Computed values

r²SCAN+rVV10 predicts that C8H8Br2CoN2S2 (space group C2/c) has an incompressibility of 19 GPa.